First-principles data

| formula | space group | system | method | theoretical widest DOS gap near the Fermi level EF [eV] | theoretical electronic gap between occupied and empty levels [eV] |
|---|---|---|---|---|---|
| AuO2Rh | P63/mmc, No. 194 | - | DFT-HSE06 | 1.709 | 1.709 |
| ordered In0.5Al0.5BN2 | Pm, No. 6 | neutral Al-on-In antisite defect (Al(In)), calculated in a cell of 32 atoms | LAK | 3.381 | 3.381 |